First-principles data

crystal & symmetry & functional & result \\
\hline
Ru$_{3}$H & P6$_{3}$22, No. 182 & DFT (r2SCAN) & formation energy per atom 0.08 eV/atom \\
Zr$_{2}$Zn$_{3}$In$_{3}$ & Pmmm, No. 47 & DFT (r2SCAN) & bulk modulus B 98 GPa \\
LiPN2 & I-42d & DFT (r2SCAN) & m$_{e}$* 0.45 m₀ \\
AgTaF$_{6}$ (001) (P4$_{2}$/mcm)/Sc$_{2}$O$_{3}$ (100) (Ia-3) junction & - & r2SCAN+rVV10 & interface separation energy 1.75 J m-2; minimum interfacial distance 1.87 Å; interface dipole Δ 1.27 eV \\